DFT results

crystal  symmetry  functional  conventional cell volume [Å³]  number of formula units Z
Zr₃PbO₈  No. 121  r²SCAN  281.8  2